- CmNbO4 (space group P2/c, #13): DFT (r2SCAN) 2p-projected electron count per O site in the occupied bands 4.8, DOS-weighted average of E − E_VBM over occupied O 2p states -2.94 eV
- Ru2YbGe2 (space group I4/mmm, #139): DFT (r2SCAN) 5d-projected electron count per Yb site in the occupied bands 1.7, occupied Yb 5d band center relative to the Fermi level -3.93 eV, 4f-projected electron count per Yb site in the occupied bands 13.6, occupied Yb 4f band center relative to the Fermi level -0.63 eV, 4d-projected electron count per Ru site in the occupied bands 7.5, occupied Ru 4d band center relative to the Fermi level -2.17 eV
- AlRu2La2 (space group Immm, #71): DFT (r2SCAN) 5d-projected electron count per La site in the occupied bands 2.1, occupied La 5d band center relative to the Fermi level -2.16 eV, 4f-projected electron count per La site in the occupied bands 0.2, occupied La 4f band center relative to the Fermi level -1.53 eV, 4d-projected electron count per Ru site in the occupied bands 7.5, occupied Ru 4d band center relative to the Fermi level -1.83 eV
- C22H24O4S2 (space group P-1, #2): r²SCAN+rVV10 2p-projected electron count per C site in the occupied bands 2.8, DOS-weighted average of E − E_VBM over occupied C 2p states -5.45 eV, 1s-projected electron count per H site in the occupied bands 0.7, DOS-weighted average of E − E_VBM over occupied H 1s states -5.92 eV, 2p-projected electron count per O site in the occupied bands 4.4, DOS-weighted average of E − E_VBM over occupied O 2p states -4.47 eV